Simulation summary

Formula, Space group, System, Method, Remark, Result, experiment
NiAs-type SnAu, -, +1.2% biaxial strain in the (0001) plane, r²SCAN, without LO-TO splitting, top zone-centre optical mode 162 cm^-1, -
Tl3BO3 (thallium(I) orthoborate), #176, at 300 K, r²SCAN, -, phononic part of the thermal conductivity for heat flow along the crystallographic a axis 0.73 W m-1 K-1; lattice thermal conductivity κl in the b direction 0.73 W m-1 K-1, -
PtYSiGe, #12, 2 + 2 superlattice, r²SCAN, -, avg. distance from Si to its 3 NNs 2.408 Å; avg. distance from Ge to its 3 NNs 2.471 Å, -
InPS4, C2/m, -, r2SCAN and r2SCAN+rVV10, -, frequency of the highest polar LO mode 604 cm^-1, -
ReHf2B2, #127, -, PBEsol, -, minimum plasma energy ħω_p over all directions 3.02 eV; ħω_p (largest principal component) 5.42 eV; plasma frequency ωp along a 3.02 eV; plasma energy along the b direction 3.02 eV; unscreened plasma frequency along c 5.42 eV; vF (rms) 5.98 10⁵ m/s, -
Zn4Sb2Te3, P2221, (210) surface, r2SCAN+rVV10, -, surface ionization potential (IP) 5.06 eV, -
"Si0.09375Ge0.8125Sn0.09375/Si0.34375Ge0.65625 heterojunction, coherently strained to (001)-oriented Ge", -, -, HSE06 with spin–orbit coupling, -, barrier height for electrons going from Si0.09375Ge0.8125Sn0.09375 to Si0.34375Ge0.65625 -0.163 eV; barrier height for holes going from Si0.09375Ge0.8125Sn0.09375 to Si0.34375Ge0.65625 0.321 eV; calculated bandgap of Si0.09375Ge0.8125Sn0.09375 0.580 eV; calculated bandgap of Si0.34375Ge0.65625 0.737 eV, -
Cr8O21, #2, -, r2SCAN+U, -, mean Bader basin volume V_Bader of Cr 7.3 Å³; mean Bader basin volume V_Bader of O 16.3 Å³, -
SnAg2TeS2, #36, -, HSE06 with spin–orbit coupling, -, intrinsic carrier density at 600 K 6.8e+14 cm^-3; intrinsic carrier density at 900 K 4.7e+16 cm^-3, -
Ti2TaNbC4, Pmm2, -, PBEsol, -, average volume per atom 10.5 Å³ per atom, -
C5H9N2NaO6, P-1, -, r2SCAN+rVV10, -, bulk modulus B0 22 GPa, -
LaOI/PtO2 bilayer, -, -, r2SCAN+rVV10, -, binding energy Eb 13.1 meV/Å²; van der Waals gap 3.19 Å; interfacial dipole -0.138 eV, -
La9Ru4In5, I4/mmm, "(001) surface, ending in 4 La over LaRu4In5", r²SCAN, -, direction-averaged surface stress (tensile positive) 1.8 N/m, -
La4Se3S, #65, -, r2SCAN+rVV10, -, bulk modulus B0 78 GPa, -
Ca10(PO4)6Se, P-3, at 300 K, r²SCAN, -, cubic anharmonic force as a percentage of the harmonic force at classical thermal displacements 14, -
Fe2DyGe2, #139, -, r²SCAN, -, average spin moment per Fe atom including induced moments 2.63 μB, -
BaCu2O2, I41/amd, temperature: 150, HSE06, -, "lattice thermal conductivity along the c axis at 150 K (BTE, HSE06) 3.59 W m-1 K-1", -
K2HfSi3O9, P63/m, -, r²SCAN, -, ΔE_hull 0.0 meV atom⁻¹; cohesive energy Ec 6.26 eV/atom; crystal density 3.82 g/cc; SOC-corrected formation energy -3.081 eV/atom, -
Pd4La2GeSi3, #115, -, r²SCAN, "metallic, and in good metals electrons carry most of the heat", ratio of bulk modulus to shear modulus 2.66; P-wave velocity VP 4.95 km s⁻¹; S-wave velocity VS 2.48 km s⁻¹; Debye-averaged speed of sound 2.78 km s⁻¹; Debye temperature θD 312 K; amorphous limit of the lattice thermal conductivity 0.78 W m-1 K-1, -
Co4MgSc5, #123, -, r²SCAN, -, real relative permittivity (n² − k²) at 633 nm 5.2; ε2 at 633 nm 15, -
rock-salt manganese(II) oxide, -, -, r2SCAN+U, -, "single-axis rms displacement u_rms (Mn, 298 K) 0.077 Å; single-axis rms displacement u_rms (O, 298 K) 0.080 Å", -
V5KS8, #8, at 300 K, r²SCAN, -, κL 3.8 W m-1 K-1; lattice thermal conductivity without isotope scattering 3.9 W m-1 K-1; lattice thermal conductivity at a grain size of 100 nm 2.8 W m-1 K-1; lattice thermal diffusivity 1.9 mm²/s; CV 2.02 MJ/(m³ K); heat-capacity-weighted anharmonic phonon linewidth as a percentage of frequency 1.5, -
AlB2-type tantalum diboride, #191, -, r²SCAN, -, crystal density 12.30 g/cc; decomposition energy (negative if stable) 65 meV atom⁻¹; cohesive energy Ec 7.46 eV/atom; DOS at EF 0.31 per eV per atom, "density 12.5 g/cm³ (given as specific gravity), cohesive energy 7.37 eV per atom (hexagonal, atomization energy from thermochemical data at 298 K)"
CaC6, #166, conduction-band electrons, HSE06 with spin–orbit coupling, -, thermopower at 900 K for a doping level of 1e+18 cm⁻³ -5 uV/K; thermopower at 900 K for a doping level of 1e+19 cm⁻³ -5 uV/K; thermopower at 900 K for a doping level of 1e+20 cm⁻³ -5 uV/K; thermopower at 900 K for a doping level of 1e+21 cm⁻³ -4 uV/K, -